Calculations on NiZr6Cl15 (Im-3m, no. 229) with r²SCAN (remark: without LO-TO splitting) yield a top zone-centre optical mode of 314 1/cm.